Calculated properties

We ran r²SCAN on a random alloy of In1.5Al0.5O3 [R-3c] and found that its mean nearest neighbour distances (In–O) is 2.18 Å and its mean nearest neighbour distances (Al–O) is 2.00 Å.
When a disordered solid solution of Y2Mo0.75Ti1.25O7 [I4_1/a] is calculated with r2SCAN+U, the mean nearest neighbour distances (Mo–O) is 2.03 Å and the mean nearest neighbour distances (Ti–O) is 1.97 Å.
When a disordered solid solution of CdxMg1−xCN2 (x = 0.9) [R-3m] is calculated with r²SCAN, the mean nearest neighbour distances (Cd–N) is 2.37 Å and the mean nearest neighbour distances (Mg–N) is 2.23 Å.
We ran r²SCAN on a disordered solid solution of Ta1−xVx (x = 0.25) [Im-3m] and found that its mean nearest neighbour distances (Ta–Ta) is 2.83 Å, its mean nearest neighbour distances (Ta–V) is 2.78 Å and its mean nearest neighbour distances (V–V) is 2.69 Å.